Computed values

CaIn5O8 (space group F-43m); MACE-MPA-0 (machine-learned potential) (remark: without LO-TO splitting); ω_max(Γ) 548 cm-1
YAgO2 (space group #194); DFT-r2SCAN (remark: without LO-TO splitting); ω_max(Γ) 650 cm-1
BeCdO2 (space group #122), at 3 GPa; DFT-PBEsol (remark: without LO-TO splitting); ω_max(Γ) 720 cm-1
TlPd2Se3 (space group #164); DFT-r2SCAN (remark: without LO-TO splitting); ω_max(Γ) 236 cm-1
monoclinic copper germanium sulfide (space group #9); DFT-r2SCAN (remark: without LO-TO splitting); ω_max(Γ) 398 cm-1
CrVW2O8 (space group #65); r2SCAN+U (remark: has imaginary modes; without LO-TO splitting); ω_max(Γ) 819 cm-1
VFe4AlGe2 (space group #166); DFT-PBEsol (remark: without LO-TO splitting); ω_max(Γ) 358 cm-1
Ag2VO2(AsO4) (space group #2); DFT-r2SCAN (remark: without LO-TO splitting); ω_max(Γ) 951 cm-1
ScKTe2 (space group #113); DFT-HSE06 (remark: without LO-TO splitting); ω_max(Γ) 278 cm-1
AgGeF5 (space group #15); DFT-r2SCAN (remark: has imaginary modes; without LO-TO splitting); ω_max(Γ) 672 cm-1
chlorotrifluoromethane (CClF3) (space group #36), at 8 GPa; rVV10 (remark: without LO-TO splitting); ω_max(Γ) 1089 cm-1
Fr3CsPt2H4 (space group #38), +1.5% biaxial strain in the (100) plane; DFT-PBEsol (remark: without LO-TO splitting); ω_max(Γ) 1959 cm-1
Ba3VSe5 (space group I4/mcm); MACE-MPA-0+D3(BJ) (machine-learned potential) (remark: without LO-TO splitting); ω_max(Γ) 312 cm-1
TiCoBi (space group #216); DFT-r2SCAN (remark: without LO-TO splitting); ω_max(Γ) 239 cm-1
MgZr2Ir3 (space group #123); DFT-PBEsol (remark: without LO-TO splitting); ω_max(Γ) 353 cm-1
Co3Pt4Cu5 (space group #156); DFT-PBEsol (remark: without LO-TO splitting); ω_max(Γ) 306 cm-1
Si5C3 (space group #160), +2% uniaxial strain along [0001], other dimensions held; DFT-r2SCAN (remark: without LO-TO splitting); ω_max(Γ) 784 cm-1
BeHgGeS4 (space group #82), on the lattice of BeHgGeSe4; DFT-r2SCAN (remark: without LO-TO splitting); ω_max(Γ) 445 cm-1
CsTlTiF6 (space group #149); DFT-PBEsol (remark: without LO-TO splitting); ω_max(Γ) 572 cm-1
TaMoIr2 (space group #119); MACE-MPA-0 (machine-learned potential) (remark: without LO-TO splitting); ω_max(Γ) 158 cm-1
double perovskite Sr2HoRuO6; DFT-r2SCAN (remark: without LO-TO splitting); ω_max(Γ) 767 cm-1
potassium dithiomolybdate (K2MoO2S2) (space group #15); r2SCAN+rVV10 (remark: without LO-TO splitting); ω_max(Γ) 882 cm-1
Rb2HgO2 (space group #139), -3% biaxial strain in the (110) plane; DFT-PBEsol (remark: without LO-TO splitting); ω_max(Γ) 639 cm-1
Hf3Sn (space group #221); SevenNet-l3i5 (machine-learned potential) (remark: without LO-TO splitting); ω_max(Γ) 128 cm-1